Calculated properties

orthorhombic sodium gallium bromide (NaGaBr4) in Pnma, (011)-oriented surface, outermost layer Br, subsurface Br and Br, from the bulk band edges by r2SCAN+rVV10 → surface ionization energy 7.3 eV
GeBiSbTe4, two-dimensional (2D) nanosheet, +2.4% biaxial strain in its plane by HSE06 (remark: doubtful) → ionization energy 5.6 eV
monoclinic Cr2Ag2SbS6 (010) in C2/m, 5.4 Å film by r2SCAN → surface ionization energy 5.4 eV
Ag2F5 in P-1, (1-10) surface, ending in Ag over 2 F, from the bulk band edges by r2SCAN → surface ionization energy 8.1 eV
half-Heusler TiIrSb (100), outermost layer TiSb, subsurface Ir, from the bulk band edges by HSE06 → surface ionization energy 4.5 eV
tetragonal Mg2B24C (100) in P-4n2, outermost layer Mg2C, subsurface 2 B, from the bulk band edges by r2SCAN → surface ionization energy 4.5 eV
orthorhombic zirconium selenide (ZrSe3) in Cmcm, (130)-oriented surface, outermost layer Se, subsurface Se and ZrSe, from the bulk band edges by HSE06 → surface ionization energy 5.6 eV
trigonal lithium palladium gallium fluoride (LiPdGaF6) in P-31c, (10-10)-oriented surface, outermost layer half a layer of Pd2F4, subsurface LiGaF4, from the bulk band edges by HSE06 → surface ionization energy 9.1 eV
tetragonal In2SiPo (110) in I-42d by r2SCAN+rVV10 → surface ionization energy 4.8 eV
triclinic ordered GeSe0.75S0.25 (-112) in P-1, outermost layer 2 Se, subsurface Se, from the bulk band edges by HSE06 → surface ionization energy 5.4 eV
cubic yttrium copper antimonide (Y3Cu3Sb4) in I-43d, (211)-oriented surface, outermost layer Sb, subsurface Y, from the bulk band edges by HSE06 → surface ionization energy 4.2 eV
PtSiP4 in P21/c, (010) surface by r2SCAN → surface ionization energy 5.2 eV
orthorhombic BaTeS3 (001) in Pnma, outermost layer S, subsurface Ba, from the bulk band edges by HSE06 → surface ionization energy 5.2 eV
monoclinic strontium cobalt ruthenium oxide (Sr3CoRuO6) in C2/c, (001)-oriented surface, outermost layer Sr, subsurface O, from the bulk band edges by r2SCAN+U → surface ionization energy 2.8 eV
MnTe2S6 in C2/m, (10-1) surface, ending in half a plane of S over half a plane of Te, half a plane of S, half a plane of Mn, half a plane of S, half a plane of Te, half a plane of S and S, from the bulk band edges by HSE06 → surface ionization energy 5.4 eV
monoclinic nickel tungsten oxide (NiWO4) in P2/c, (010)-oriented surface, 5.6 Å film by r2SCAN+rVV10 (remark: not the ground state) → surface ionization energy 8.1 eV
monoclinic strontium niobium oxide (Sr2Nb2O7) in C2/m, (110)-oriented surface, 5.6 Å film by HSE03 → surface ionization energy 7.3 eV
rhombohedral lanthanum magnesium manganese oxide (La2MgMnO6) in R-3, (10-14)-oriented surface by r2SCAN → surface ionization energy 6.0 eV
cubic ordered Cd0.25Zn0.75S (100) in P-43m, outermost layer half a layer of Zn, subsurface 2 S, from the bulk band edges by HSE06 → surface ionization energy 6.3 eV
Cs2KIrH6 in Fm-3m, (110) surface, 12.4 Å film by MGGAC → surface ionization energy 3.5 eV
rhombohedral SrCaSeS (10-17) in R3m, outermost layer half a layer of Se, subsurface Ca, from the bulk band edges by HSE06 → surface ionization energy 5.6 eV
monoclinic gadolinium yttrium oxide (Gd3Y13O24) in C2, (001)-oriented surface, outermost layer O, subsurface YO, from the bulk band edges by r2SCAN → surface ionization energy 5.2 eV
tetragonal HfGeO4 (100) in I4_1/amd by r2SCAN → surface ionization energy 7.5 eV
CsRbZn2P2 in P-3m1, (11-20) surface, 10.2 Å film by r2SCAN+D3(BJ)-ATM → surface ionization energy 3.5 eV
monoclinic PtP2O7 (11-1) in P2_1/c, outermost layer O, subsurface O (out of 3 O), O, P, PO2, O, 2 O (out of 3 O) and O, from the bulk band edges by HSE06 → surface ionization energy 10.9 eV
MgB2S4O16 in C2/c, (20-1) surface, ending in 2 O over O, from the bulk band edges by r2SCAN → surface ionization energy 10.1 eV
orthorhombic InSb(P2O7)2 (010) in Pna2_1, outermost layer O, subsurface O and PO, from the bulk band edges by r2SCAN → surface ionization energy 10.2 eV
rhombohedral LaBiOSe2 (0001) in R-3m by r2SCAN+rVV10 → surface ionization energy 6.3 eV
hexagonal magnesium nitride (Mg3N2) in P6_3/mmc, (10-10)-oriented surface, 12.0 Å film by LAK → surface ionization energy 3.5 eV
tetragonal Ag2AlBS4 (102) in I-4, outermost layer 2 S, subsurface Ag2AlBS, from the bulk band edges by HSE06 → surface ionization energy 6.6 eV
Ca4MnF10 in R-3m, (0001) surface, ending in F over Ca, F, F, Ca, F and F, from the bulk band edges by HSE06 → surface ionization energy 7.2 eV
trigonal NaTb(SO4)2·H2O (10-10) in P3_121, outermost layer O, subsurface 3 O, H (out of OH), half a layer of H, S, NaTbO, S, half a layer of H and OH, from the bulk band edges by r2SCAN (remark: 4f levels left out) → surface ionization energy 7.8 eV